BiMn2O2(PO4) [Cmcm]; r2SCAN+U; total magnetic moment 0.00 μB per formula unit
Ca2Au9Zn8 [R-3m]; r2SCAN; total magnetic moment 0.00 μB per formula unit
Y2Ru2O7 pyrochlore; r2SCAN; total magnetic moment 0.00 μB per formula unit
MgNi2F6 [P42/mnm]; r2SCAN+U; total magnetic moment 0.00 μB per formula unit
tetragonal PdFeOTe [#129]; r2SCAN (remark: doubtful: it relaxed to a cell whose proportions differ from the given one's by over 8%; other calculations of this phase find no net moment); total magnetic moment 4.29 μB per formula unit
monoclinic Sr4HfTi3O11 [#6]; PBEsol (remark: another spin order may be lower); total magnetic moment 1.52 μB per formula unit
Ga4SeS3 [P-3m1]; HSE06; total magnetic moment 0.00 μB per formula unit
hexagonal LaPd5 [#191]; r2SCAN; total magnetic moment 0.00 μB per formula unit
Mn3FeIr6 [Pmma]; r2SCAN; total magnetic moment 0.00 μB per formula unit
Tl2MnVF7 [Imma]; r2SCAN (remark: another spin order may be lower); total magnetic moment 7.00 μB per formula unit
As2TeS2 [P21/c]; r2SCAN+rVV10; total magnetic moment 0.00 μB per formula unit
tetragonal GdLaPd2Sb4 [#99]; PBE (remark: another spin order may be lower); total magnetic moment 6.90 μB per formula unit